Simulation summary

The (001) facet of orthorhombic silver scandium tin sulfide (AgScSnS<sub>4</sub>) [Imma] (Sn<sub>2</sub>S<sub>4</sub> termination above Ag, from the bulk band edges) was studied in r2SCAN, where its surface ionization potential equals 5.95 eV.
monoclinic RbVO<sub>2</sub>(SeO<sub>4</sub>)·3H<sub>2</sub>O (001) [P2<sub>1</sub>] (O termination above H, from the bulk band edges) was studied in HSE06, where its surface ionization potential equals 8.36 eV.
The (010) facet of monoclinic strontium scandium bismuth oxide (Sr<sub>2</sub>ScBiO<sub>6</sub>) [P2<sub>1</sub>/c] (8.7-Å-thick slab) was studied in r2SCAN, where its surface ionization potential equals 6.14 eV.
Within PBEsol, a (001) film of indium hafnium oxide (In<sub>2</sub>HfO<sub>5</sub>) (ca. 11 Å thick, in the ordered crystal's own setting) is found to have an ionization potential of 6.18 eV.
NaCl-type SrTe (110) (a half layer of SrTe termination above SrTe, from the bulk band edges) was studied in r2SCAN+rVV10, where its surface ionization potential equals 4.73 eV.
Within HSE06, monoclinic Ag<sub>2</sub>HgSiSe<sub>2</sub>S<sub>2</sub> (001) [C2] (a half layer of Hg termination above Se, from the bulk band edges) is found to have a surface ionization potential of 5.78 eV.
The (11-2) facet of monoclinic iron titanium oxide (Fe<sub>2</sub>TiO<sub>5</sub>) [C2/c] (O termination above O, from the bulk band edges) was studied in HSE06, where its surface ionization potential equals 8.08 eV.
trigonal LiSr<sub>6</sub>CoTa<sub>4</sub>O<sub>18</sub> (0001) [P-3] (non-spin-polarized) was studied in r2SCAN+rVV10, where its surface ionization potential equals 4.30 eV.